With DFT (LDA), we obtain for cubic TaRh (Pm-3m) (using the ScRh cell parameters) a computed band gap of 0.00 eV. In the lab, unstrained TaRh (phase not stated) shows a band gap of 0 eV (a metal, no gap).
Calculations on tetragonal La2MnO4 (I4/mmm) with DFT (LDA) (remark: doubtful: it includes the strain energy of another functional's geometry) yield a formation energy of -3.03 eV/atom.
With DFT-r2SCAN, we obtain for cubic Ca6PdO8 (Fm-3m) (T = 600 K) a lattice thermal conductivity of 6.0 W/(m K), an isotopically pure lattice thermal conductivity of 6.1 W/(m K), a lattice thermal conductivity in 100 nm grains of 4.3 W/(m K), a lattice thermal diffusivity of 2.1 mm²/s, an isochoric heat capacity of 2.80 MJ/(m³ K) and a heat capacity weighted anharmonic linewidth percent of frequency of 3.1.
With r2SCAN, with HSE06's ε∞, we obtain for orthorhombic YMoO3 (Pnma) a static dielectric constant of 18.9.